Computed values

[r2SCAN+rVV10] Np₂AgK₂Se₆ (space group P1̄, #2): principal EFG component V_zz at the K site = -1.59 ×10²¹ V/m², K quadrupolar asymmetry parameter η_Q = 0.53, abs(C_Q) for K = 2.31 MHz, frequency of the uppermost K NQR line = 1.21 MHz, principal EFG component V_zz at the Ag site = -1.86 ×10²¹ V/m², Ag quadrupolar asymmetry parameter η_Q = 0.66
[r2SCAN] NaTi₂O₆As (space group C2/c, #15): principal EFG component V_zz at the Na site = -0.80 ×10²¹ V/m², Na quadrupolar asymmetry parameter η_Q = 0.91, abs(C_Q) for Na = 2.01 MHz, frequency of the uppermost Na NQR line = 1.14 MHz, principal EFG component V_zz at the Ti site = -2.77 ×10²¹ V/m², Ti quadrupolar asymmetry parameter η_Q = 0.91